DFT results

crystal & symmetry & method & remark & E$_{f}$ [eV atom⁻¹] & observed \\
\hline
Ti$_{2}$B$_{2}$N & P$\bar{6}$m2 & r2SCAN meta-GGA & - & -1.38 & - \\
NiCrI$_{5}$ & Cm & r2SCAN+rVV10 & - & -0.43 & - \\
CsKI2F4 & C2/c & r2SCAN+rVV10 & - & -2.03 & - \\
KLaCdTe$_{3}$ & R3m & r2SCAN+rVV10 & - & -1.30 & - \\
Tl$_{3}$HgBr$_{5}$ & P4/mmm & r2SCAN+rVV10 & - & -0.81 & - \\
Y$_{5}$In$_{3}$ & P6$_{3}$/mcm & r2SCAN meta-GGA & - & -0.54 & - \\
ZnGa2SnP4 & Pm & HSE06 hybrid DFT & - & -0.37 & - \\
AuCu$_{2}$In & P3m1 & PET-OMat-S (machine-learned potential) & doubtful: it relaxed to a cell whose proportions differ from the given one's by over 8% & 0.13 & - \\
B$_{2}$NP & Cm & r2SCAN+D3(BJ) & - & -0.45 & - \\
uranium dodecaboride (UB$_{12}$) & Fm$\bar{3}$m & r2SCAN meta-GGA & - & -0.28 & formation enthalpy -433.2 kJ/mol, or -0.3454 eV/atom (298 K) \\
SrMg$_{2}$As$_{2}$ & I4/mmm & r2SCAN meta-GGA & - & -1.02 & - \\
LuCuS2 & P3m1 & r2SCAN meta-GGA & - & -1.56 & - \\
BeZrN2 & P63/mmc & r2SCAN meta-GGA & - & -1.38 & - \\
CaMg2Sb2 & P-3m1 & PBEsol+D3 & doubtful: it includes the strain energy of another functional's geometry & -0.75 & - \\
Be$_{2}$Ga$_{2}$O$_{5}$ & P2$_{1}$ & r2SCAN meta-GGA & - & -2.42 & - \\
Pu$_{3}$B$_{2}$ & Amm2 & DFT (PBE) & - & -0.20 & - \\
NaSbSe$_{2}$ & Fd$\bar{3}$m & r2SCAN+rVV10 & - & -0.72 & - \\
YCuSi & P63/mmc & r2SCAN meta-GGA & - & -0.74 & - \\
ScInN$_{2}$ & Pna2$_{1}$ & r2SCAN meta-GGA & - & -0.99 & - \\
TlSbP2Se6 & P-31c & r2SCAN+rVV10 & - & -0.21 & - \\
ruthenium disulfide (RuS$_{2}$) & P6$_{3}$/mmc & DFT-LDA & - & -0.31 & RuS2 (Pa-3): formation enthalpy -49.2 kcal/mol (298 K) \\
Lu$_{2}$Hf$_{3}$O$_{9}$ & P1 & DFT (PBE) & - & -3.45 & - \\
PbSnF$_{8}$ & I$\bar{4}$ & r2SCAN+rVV10 & - & -2.38 & - \\
CuAuIn$_{2}$Te$_{4}$ & P$\bar{4}$2$_{1}$m & r2SCAN+rVV10 & - & -0.29 & - \\